Simulation summary

Within MACE-MPA-0 (machine-learned potential), CaSTe4 (space group Cmcm) is found to have a lowest optical phonon at the zone centre (negative if imaginary) of -35.92 cm⁻¹.
Within r²SCAN, for the best-conducting or the mean polarisation, SrRh2P2 (space group I4/mmm) (remark: above a zero of ε1 at 1.57 eV that is too damped to count) is found to have an energy of the lowest plasmon for the best-conducting or the mean polarisation of 17.28 eV.
Na2H2SO5 (space group Pmn21) was studied in a learned potential, on a structure that the potential relaxed and DFT didn't, where its volume by a learned potential, on a structure that it relaxed and DFT didn't equals 11.28 Å³ per atom, its formation energy by a learned potential, on a structure that it relaxed and DFT didn't equals -1.760 eV per atom and its energy above rivals by a learned potential, on a structure that it relaxed and DFT didn't equals 29 meV per atom.
Within PET-OMat-S (machine-learned potential), HfTiB2 (space group P4/mmm) is found to have a lowest optical phonon at the zone centre (negative if imaginary) of 162.4 cm⁻¹.